Simulation summary

WC run on Cu₉In₂Ge (P4/mmm) finished: density of states within about 0.4 eV of the Fermi level = 0.305 states/eV per atom
DFT (r2SCAN) run on Eu2IrGa3 (P63/mmc) finished: electrons per atom (filled shells, Ga 4s) = 1.0, band centre from the Fermi level (filled shells, Ga 4s) = -6.51 eV, electrons per atom (filled shells, Ga 4p) = 2.0, band centre from the Fermi level (filled shells, Ga 4p) = -2.94 eV